{"formula": "Zr2Nb6Mn9Be2", "sg": "P-6m2, hexagonal", "xc": "r²SCAN", "bulk modulus K [GPa]": 101}
{"formula": "ZrTiNb2", "sg": "P4mm", "xc": "r²SCAN", "bulk modulus K [GPa]": 120}
{"formula": "V2MoO8", "sg": "P1, triclinic", "case": "P1 ordering", "xc": "MACE-MPA-0 (machine-learned potential)", "bulk modulus K [GPa]": 70}
{"formula": "Sc3NbC2O2", "sg": "P4/mmm, tetragonal", "xc": "r²SCAN", "bulk modulus K [GPa]": 214}
{"formula": "MgPtCuGa", "sg": "F-43m, cubic", "xc": "r²SCAN", "bulk modulus K [GPa]": 135}
{"formula": "CaRh2O4", "sg": "Pnma, orthorhombic", "xc": "r²SCAN", "bulk modulus K [GPa]": 203}
{"formula": "Rb2Cr2O7", "sg": "C2/c", "xc": "r²SCAN", "bulk modulus K [GPa]": 20}
{"formula": "Nb2Mo", "sg": "I4/mmm, tetragonal", "xc": "r²SCAN", "bulk modulus K [GPa]": 203}
{"formula": "Y3BiTe2", "sg": "C2/m, monoclinic", "xc": "PBEsol", "remark": "doubtful: it relaxed to a cell whose proportions differ from the given one's by over 8%", "bulk modulus K [GPa]": 65}
{"formula": "Nb3B4", "sg": "Immm, orthorhombic", "xc": "r²SCAN", "bulk modulus K [GPa]": 283}
{"formula": "Ag5Zn3", "sg": "P4/mmm, tetragonal", "xc": "r²SCAN", "bulk modulus K [GPa]": 105}
{"formula": "ordered Tm2Se1.5S1.5", "sg": "I2_13, cubic", "xc": "r²SCAN", "bulk modulus K [GPa]": 66}
{"formula": "Ti3Ru2Cu", "sg": "P4/mmm", "xc": "PBEsol", "bulk modulus K [GPa]": 196}
{"formula": "TiGaGe", "sg": "Cmcm, orthorhombic", "xc": "r2SCAN+rVV10", "bulk modulus K [GPa]": 120}
{"formula": "LaNiRhGe2", "sg": "P4/nmm, tetragonal", "xc": "r²SCAN", "bulk modulus K [GPa]": 131}
{"formula": "Sr2ZnAsN", "sg": "P21/m", "xc": "r²SCAN", "bulk modulus K [GPa]": 56}
{"formula": "CsPr(CO3)2", "sg": "P-1", "xc": "r²SCAN", "bulk modulus K [GPa]": 46}
{"formula": "Sr2Mo2N5", "sg": "Pmm2", "xc": "r²SCAN", "bulk modulus K [GPa]": 96}
{"formula": "Sr3GeH2", "sg": "Cmcm, orthorhombic", "xc": "PET-OMat-S (machine-learned potential)", "bulk modulus K [GPa]": 28}
{"formula": "Mg2Ag6Al", "sg": "P42/mnm", "xc": "r²SCAN", "bulk modulus K [GPa]": 91}
{"formula": "LaAl11", "sg": "I41/amd", "xc": "r²SCAN", "bulk modulus K [GPa]": 81}
{"formula": "Y3Ag3ZrTe8", "sg": "R-3m, rhombohedral", "xc": "r2SCAN+rVV10", "bulk modulus K [GPa]": 47}
{"formula": "Cs2Ca2PAs", "sg": "P4mm, tetragonal", "xc": "MACE-MPA-0 (machine-learned potential)", "bulk modulus K [GPa]": 24}
{"formula": "Mg4IrPdIn2", "sg": "P-6m2, hexagonal", "xc": "MACE-MPA-0 (machine-learned potential)", "bulk modulus K [GPa]": 72}